1. ordered In0.25Ga0.75N (space group P3m1): r2SCAN meta-GGA average on-site harmonic force constant for indium 312 N/m, average on-site harmonic force constant for gallium 272 N/m, average on-site harmonic force constant for nitrogen 275 N/m
2. TiCuAl2 intermetallic (space group P4/mmm), on the lattice of ScCuAl2: DFT-LDA lowest optical phonon frequency at Γ (imaginary shown as negative) 118.0 cm-1
3. Ti5AuIn4 intermetallic (space group P4/mmm): r2SCAN meta-GGA (remark: metallic, and in good metals electrons carry most of the heat) ratio of bulk modulus to shear modulus 1.68, longitudinal elastic wave velocity (v_l) 4.87 km/s, transverse acoustic velocity 2.81 km/s, average sound speed v_avg 3.12 km/s, Debye temperature 350 K, glass limit of κ_lat 0.83 W/(m K)
4. B6Ba2O12Sr (space group R-3c): r2SCAN meta-GGA ratio of bulk modulus to shear modulus 2.72, longitudinal elastic wave velocity (v_l) 4.51 km/s, transverse acoustic velocity 2.24 km/s, average sound speed v_avg 2.51 km/s, Debye temperature 316 K, glass limit of κ_lat 0.89 W/(m K)
5. BiSbTe3 (space group P2/m): HSE06+D3 volume per atom 31.3 Å³ per atom
6. YHf3Ir2 (space group Pmc21): r2SCAN meta-GGA E_f -0.81 eV atom⁻¹
7. K2Cu2USe4 (space group C2/m): r2SCAN+rVV10 volume per atom 24.5 Å³ per atom
8. Fe2Au5As3 (iron gold arsenide) (space group P1): r2SCAN+rVV10 maximum local magnetic moment 2.97 Bohr magnetons, magnetisation μ_0M 0.01 T, modulus of the electron spin polarization P(E_F) 2 %, energy gain of the FM state over the most stable alternative spin configuration -10 meV per magnetic atom
9. Ta2Te (tantalum telluride) (space group P4/nmm): r2SCAN+rVV10 maximum phonon frequency 188 cm-1, phonon band centre 125 cm-1, T_D derived from the average phonon frequency 241 K, largest phonon DOS gap 0 cm-1, zero-point vibrational energy (ZPVE) 23.3 meV per atom, gravimetric heat capacity at constant volume (298 K) 0.148 J/(g K)
10. Eu2Pd2In intermetallic (space group C2/c): r2SCAN meta-GGA DOS at E_F 0.65 per eV per atom
11. Y3Zn9Al2 intermetallic (space group Immm): r2SCAN meta-GGA ε′(633 nm) -5.0, imaginary dielectric function ε_2(633 nm) 19
12. Sr2Ni5Si4 (space group C2/m): r2SCAN meta-GGA N_4d(E_F) of Sr in states/(eV·Sr atom) 0.37, N_3d(E_F) of Ni in states/(eV·Ni atom) 0.49, N_3p(E_F) of Si in states/(eV·Si atom) 0.39
13. BaGdFe2O5 (space group Pmma), (001) surface, ending in half a plane of Ba2O2 over Fe, from the bulk band edges: HSE06 hybrid DFT conduction band minimum below the vacuum level 0.25 eV
14. Ti5Se4 (titanium selenide) (space group I4/m), Cl substituting for Se, 1 in 12: DFT-LDA (remark: doubtful: it includes the strain energy of another functional's geometry) substitution energy E_sub 0.37 eV
15. SrCuCoF6 (strontium copper cobalt fluoride) (space group C2): r2SCAN+U Cu quadrupolar coupling magnitude 125 MHz, frequency of the uppermost Cu NQR line 62.6 MHz, principal component of the electric field gradient at the cobalt site 8.76 ×10²¹ V/m², η_Q(Co) 0.81, Co quadrupolar coupling magnitude 89.0 MHz, frequency of the uppermost Co NQR line 17.7 MHz
16. Cs2PbSi (cesium lead silicide) (space group I-4c2): r2SCAN meta-GGA elastic shear modulus 6 GPa, E 15 GPa